## Ta8Rh (I4/mmm, No. 139)
r²SCAN results
superconducting energy gap: 0.20 meV
relative variation of the superconducting energy gap Δ: 43 %
London penetration depth λL: 48 nm
superconducting coherence length: 320 nm
γ (with electron-phonon mass enhancement): 25 mJ/(K² mol of formula units)
DOS at EF summed over both spin channels: 0.77 per eV per atom

## hexagonal pentamolybdenum trisilicide
r²SCAN results
superconducting energy gap: 0.66 meV
relative variation of the superconducting energy gap Δ: 24 %
London penetration depth λL: 76 nm
superconducting coherence length: 56 nm
γ (with electron-phonon mass enhancement): 23 mJ/(K² mol of formula units)
DOS at EF summed over both spin channels: 0.74 per eV per atom